DFT results

crystal; symmetry; functional; result
CaLa2SiN; #123; DFT-r2SCAN; ρ × λ (worst axis) 23.7 ×10⁻¹⁶ Ω m²
Ca3AgZn2; #123; DFT-r2SCAN; ρ × λ (worst axis) 11.5 ×10⁻¹⁶ Ω m²
Y2PdPt9; P4/mmm; DFT-r2SCAN; ρ × λ (worst axis) 22.6 ×10⁻¹⁶ Ω m²
Sc4Pd3Ge; R-3m; DFT-r2SCAN; ρ × λ (worst axis) 13.7 ×10⁻¹⁶ Ω m²
YPdAg; #107; DFT-r2SCAN; ρ × λ (worst axis) 15.7 ×10⁻¹⁶ Ω m²
dinickel boride (Ni2B); #70; DFT-r2SCAN; ρ × λ (worst axis) 16.5 ×10⁻¹⁶ Ω m²
La11Au4In9; #65; DFT-r2SCAN; ρ × λ (worst axis) 52.2 ×10⁻¹⁶ Ω m²
Co2RuInC; #123; DFT-r2SCAN; ρ × λ (worst axis) 32.2 ×10⁻¹⁶ Ω m²
MgZr2C; #194; DFT-r2SCAN; "ρ × λ (worst axis) 27.6 ×10⁻¹⁶ Ω m²; spin polarization of the current 8 %"
Mg2Zr; #139; DFT-r2SCAN; ρ × λ (worst axis) 106 ×10⁻¹⁶ Ω m²
TiNb14Sn; P4/mmm; DFT-r2SCAN; ρ × λ (worst axis) 8.27 ×10⁻¹⁶ Ω m²
HfZn3; P63/mmc; DFT-r2SCAN; ρ × λ (worst axis) 14.0 ×10⁻¹⁶ Ω m²